According to r2SCAN with HSE06 band edges, the point defect Zr<sub>Ba</sub> in NASICON-type BaZr<sub>4</sub>(PO<sub>4</sub>)<sub>6</sub> (in the growth that favours it most) (remark: further charges may be stable) has a formation energy with Fermi level in mid gap of 2.50 eV.